DFT results

With r2SCAN, we obtain for NaCl a first-neighbor distance r(Na–Cl) of 2.80 Å.

Calculations on CaLaNi (Immm, #71) with r²SCAN+rVV10 yield a minimum Ni–Ni interatomic distance of 2.54 Å, a first-neighbor distance r(La–Ni) of 2.84 Å and a first-neighbor distance r(Ca–Ni) of 2.91 Å.

With r²SCAN+rVV10, we obtain for Pb₅Bi₂Se₈ (P3̄m1, #164) a first-neighbor distance r(Bi–Se) of 2.87 Å and a first-neighbor distance r(Pb–Se) of 3.05 Å.

With r²SCAN+U, we obtain for RbFe₃P₃O₈F₆ (C2/c, #15) a first-neighbor distance r(P–O) of 1.48 Å, a first-neighbor distance r(P–F) of 1.56 Å, a first-neighbor distance r(Fe–O) of 2.00 Å, a first-neighbor distance r(Fe–F) of 2.02 Å and a first-neighbor distance r(Rb–O) of 2.94 Å.

Calculations on Ba₂SrAu₆ (P6/mmm, #191) with r2SCAN yield a minimum Au–Au interatomic distance of 2.76 Å, a first-neighbor distance r(Sr–Au) of 3.44 Å and a first-neighbor distance r(Ba–Au) of 3.46 Å.

Calculations on Y₄ScSe₇ (Cm, #8) with r²SCAN+rVV10 yield a first-neighbor distance r(Sc–Se) of 2.67 Å and a first-neighbor distance r(Y–Se) of 2.79 Å.

Calculations on C₉H₁₀BrIO (P1̄, #2) with r²SCAN+rVV10 yield a first-neighbor distance r(C–H) of 1.08 Å, a minimum C–C interatomic distance of 1.38 Å, a first-neighbor distance r(C–O) of 1.43 Å, a first-neighbor distance r(O–I) of 2.07 Å and a first-neighbor distance r(I–Br) of 2.71 Å.

Calculations on Na₃VOS₃ (Cmc2₁, #36) with r2SCAN yield a first-neighbor distance r(V–O) of 1.65 Å, a first-neighbor distance r(V–S) of 2.17 Å and a first-neighbor distance r(Na–O) of 2.30 Å.